Calculated properties

crystal, symmetry, method, result
SrTh2Au2Si4, P-6m2, DFT (PBE), total spin moment per formula unit 0.00 μB
cadmium manganite, Fddd, DFT (PBE), total magnetic moment 0.00 μB per formula unit
NiCoV6, Pm-3, r2SCAN meta-GGA, total magnetic moment per formula unit 0.00 μB
RuAgF7, C2, r2SCAN meta-GGA, net magnetic moment 0.00 μB per formula unit